Computed values

compound & symmetry & method & shear modulus (Hill average) [GPa] & Young's modulus (Hill average) [GPa] & elastic constant C11 [GPa] & elastic constant C12 [GPa] & elastic constant C13 [GPa] & elastic constant C33 [GPa] \\
\hline
Zr2Pt2AlBi & I-42d, No. 122 & PET-OMat-S+D3(BJ) (machine-learned potential) & 64.36 & 167.5 & 218.8 & 103.4 & 100.6 & 217.5 \\